r2SCAN run on La8O8Te3Se (space group P4/mmm) finished: direction-averaged phonon thermal conductivity of the isotopically pure crystal at 300 K from the Boltzmann transport equation with r2SCAN = 5.98 W/mK, 4ph scattering rate Γ_4ph normalised by the total rate for heat-carrying modes at 300 K (BTE with r2SCAN force constants) = 11 %
r2SCAN run on hexagonal lanthanum sesquioxide (space group P-3m1) finished: direction-averaged phonon thermal conductivity of the isotopically pure crystal at 300 K from the Boltzmann transport equation with r2SCAN = 4.07 W/mK, 4ph scattering rate Γ_4ph normalised by the total rate for heat-carrying modes at 300 K (BTE with r2SCAN force constants) = 16 %
r2SCAN run on rubidium copper titanium sulfide (Rb2Cu2TiS4) (space group P42/mcm) finished: direction-averaged phonon thermal conductivity of the isotopically pure crystal at 300 K from the Boltzmann transport equation with r2SCAN = 1.96 W/mK, 4ph scattering rate Γ_4ph normalised by the total rate for heat-carrying modes at 300 K (BTE with r2SCAN force constants) = 14 %